Simulation summary

YPt<sub>6</sub>In (No. 123) / r2SCAN (remark: metallic, and in good metals electrons carry most of the heat) / ratio of bulk to shear moduli (K/G) 2.83 / longitudinal elastic wave velocity (v<sub>l</sub>) 4.16 km/s / shear wave velocity 2.04 km/s / average speed of sound 2.29 km/s / Debye temperature θ<sub>D</sub> 267 K / minimum lattice thermal conductivity 0.70 W/m·K